r2SCAN+rVV10 predicts that PdRbCsCl4 [Pmmm, No. 47] has a mean Bader charge on cesium atoms of 0.87 e, a mean Bader charge on rubidium atoms of 0.87 e, a mean Bader charge on palladium atoms of 0.64 e and a mean Bader charge on chlorine atoms of -0.59 e.
r2SCAN predicts that Zn5In [Cmmm] has a mean Bader charge on zinc atoms of -0.01 e and a mean Bader charge on indium atoms of 0.05 e.
r2SCAN gives Sn2Pd7Zr [I4/mmm, No. 139] a mean Bader charge on zirconium atoms of 1.83 e, a mean Bader charge on palladium atoms of -0.47 e and a mean Bader charge on tin atoms of 0.73 e.
r2SCAN predicts that AlCsH5As3O12 [Cc, No. 9] has a mean Bader charge on cesium atoms of 0.92 e, a mean Bader charge on aluminum atoms of 2.61 e, a mean Bader charge on hydrogen atoms of 0.65 e, a mean Bader charge on arsenic atoms of 2.85 e and a mean Bader charge on oxygen atoms of -1.28 e.
r2SCAN+rVV10 predicts that Ca4SbNTe [Cmcm, No. 63] has a mean Bader charge on calcium atoms of 1.41 e, a mean Bader charge on antimony atoms of -2.06 e, a mean Bader charge on nitrogen atoms of -2.03 e and a mean Bader charge on tellurium atoms of -1.56 e.
r2SCAN predicts that Ba3Ir2Ga3 [Cmcm] has a mean Bader charge on barium atoms of 1.13 e, a mean Bader charge on iridium atoms of -1.51 e and a mean Bader charge on gallium atoms of -0.13 e.
r2SCAN+rVV10 gives Zr3Cs4Se14 [C2/c, No. 15] a mean Bader charge on cesium atoms of 0.81 e, a mean Bader charge on zirconium atoms of 1.96 e and a mean Bader charge on selenium atoms of -0.65 e.
r2SCAN+rVV10 gives InYTl2Cl6 [R3, No. 146] a mean Bader charge on thallium atoms of 0.77 e, a mean Bader charge on yttrium atoms of 2.17 e, a mean Bader charge on indium atoms of 0.82 e and a mean Bader charge on chlorine atoms of -0.75 e.